First-principles data

Task: estimate the r²SCAN result for MnRuZn2 (I4/mmm).
Answer: ħω_p 5.37 eV, rms Fermi velocity ⟨v_F²⟩^(1/2) 6.73 ×10⁵ m/s, product of resistivity and mean free path 12.1 ×10⁻¹⁶ Ω m², plasma frequency along the direction where it is lowest 5.14 eV, max. plasma freq. 5.80 eV and product of bulk resistivity and mean free path (ρ0λ) along the optimal axis 11.0 ×10⁻¹⁶ Ω m²

Task: estimate the r2SCAN+rVV10 shifted to the HSE06 gap result for Pt2IrO6 (C2/m).
Answer: calculated absorption threshold measured from the band-gap energy 0.15 eV, direct absorption onset at α = 10 μm⁻¹ 1.94 eV, coefficient of direct absorption for 589 nm light 16 per μm and ideal PCE at 0.5 μm absorber thickness (direct transitions only) 24.3 %

Task: estimate the r2SCAN+rVV10 with HSE06 band edges result for Fm-3m LiF(100) on Fm-3m MnSe(100).
Answer: valence band offset (LiF relative to MnSe) -5.87 eV and conduction band offset (LiF relative to MnSe) 3.78 eV

Task: estimate the r²SCAN result for the Ba7Al4Ge9(131) surface (Fmm2) (terminated by Ge over Ge and Ba).
Answer: WF 3.65 eV

Task: estimate the r²SCAN result for Ti4Nb4Mo3 (C2/m).
Answer: reflectance at 450 nm 54 %, reflectance at 550 nm 56 %, reflectance at 633 nm 60 % and reflectance at 650 nm 61 %

Task: estimate the PBEsol+DMFT result for Pt7Ni (Fm-3m) (-3% uniaxial strain along [111], other dimensions held).
Answer: largest local d moment surviving at long times in the paramagnet 0.725 Bohr magnetons, max. instantaneous d moment 1.053 Bohr magnetons and quasiparticle mass enhancement factor m*/mb 1.351

Task: estimate the r²SCAN result for Ti5Sb (Cmmm).
Answer: volume 17.7 Å3/atom

Task: estimate the r2SCAN+U result for Na2Ni3O5 (C2/m).
Answer: incompressibility 140 GPa

Q: What does Boltzmann equation in the hybrid HSE06 give for BeZnGe2Sb4 (I-42m)?
A: The κC/(κP + κC) at 300 K (phonon BTE, HSE06) is 0.00 % and the mean frequency-normalised phonon linewidth at 300 K from HSE06 Boltzmann transport is 0.50 %.

Task: estimate the r²SCAN result for Y3MgAlS7 (P63).
Answer: elastic constant C11 111 GPa, elastic constant C12 30.9 GPa, elastic constant C13 40.1 GPa, elastic constant C33 109 GPa and elastic constant C44 42.9 GPa

Q: What does r2SCAN+rVV10 give for SnSb11 (P3m1)?
A: The incompressibility is 38 GPa.

Q: What does r2SCAN with HSE06 band edges give for a F_O center in zircon-type YVO4 (remark: further charges may be stable)?
A: The (+/0) CTL above the VBM is 3.46 eV and the (+/0) CTL below the CBM is 1.03 eV.

Task: estimate the r²SCAN result for Mg2Pt3Zn2 (C2/m).
Answer: distance between the nearest platinum and zinc atoms 2.49 Å and distance between the nearest magnesium and platinum atoms 2.62 Å

Q: What does HSE give for BeBr2 (Ibam)?
A: The ΔEf is -1.16 eV atom⁻¹.
Measurements on it find a formation enthalpy of -355.6 kJ/mol (298 K).

Task: estimate the r²SCAN result for ScGa3Al2N6 (C222) (remark: doubtful).
Answer: hole conductivity effective mass (directional harmonic mean) 2.674 m₀

Q: What does DD-RSH-CAM give for N vacancy in C12H16CaK2N12O16 (C2/m) (site 4g at 0 0.15 0) (remark: further charges may be stable)?
A: The (+/0) CTL above the VBM is 4.63 eV, the (+/0) CTL below the CBM is 4.15 eV, the (0/−) CTL above the VBM is 6.80 eV and the (0/−) CTL below the CBM is 1.98 eV.